DFT results

* SrLaAuSe3 (Cmcm): r2SCAN+rVV10 mean Bader basin volume (Sr) 19.7 Å³, mean Bader basin volume (La) 21.1 Å³, mean Bader basin volume (Au) 24.3 Å³, mean Bader basin volume (Se) 31.9 Å³
* Ti2Fe4GaAl (P4/mmm): r2SCAN mean Bader basin volume (Ti) 9.3 Å³, mean Bader basin volume (Fe) 15.1 Å³, mean Bader basin volume (Ga) 13.3 Å³, mean Bader basin volume (Al) 6.5 Å³
* Cu8O7 (I-4m2): r2SCAN+U mean Bader basin volume (Cu) 11.5 Å³, mean Bader basin volume (O) 11.0 Å³
* Ti3PdAl2C (Fd-3m): r2SCAN mean Bader basin volume (Ti) 10.7 Å³, mean Bader basin volume (Pd) 29.0 Å³, mean Bader basin volume (Al) 11.4 Å³, mean Bader basin volume (C) 14.3 Å³
* B20 manganese monogermanide: r2SCAN mean Bader basin volume (Mn) 11.8 Å³, mean Bader basin volume (Ge) 16.8 Å³
* Ag6HgF12 (R-3): r2SCAN mean Bader basin volume (Ag) 17.2 Å³, mean Bader basin volume (Hg) 18.0 Å³, mean Bader basin volume (F) 13.7 Å³
* CaZn2Al (Cmcm): r2SCAN mean Bader basin volume (Ca) 14.0 Å³, mean Bader basin volume (Zn) 22.1 Å³, mean Bader basin volume (Al) 19.1 Å³
* TiV3 (P4/nmm): r2SCAN mean Bader basin volume (Ti) 14.7 Å³, mean Bader basin volume (V) 14.7 Å³